DFT results

Compound  Space group  Functional  Remark  Pugh ratio (K/G)  Longitudinal wave speed cL [km/s]  Shear wave velocity [km/s]  Debye velocity [km/s]  Debye characteristic temperature [K]  Minimum phonon thermal conductivity [W/(m·K)]
tetragonal Sc2CuGa8  P4/mmm, #123  r2SCAN  metallic, and in good metals electrons carry most of the heat  2.31  4.57  2.40  2.68  312  0.80